MoPt2Zn [P4/mmm] was studied in PBEsol, where its bulk modulus equals 239 GPa.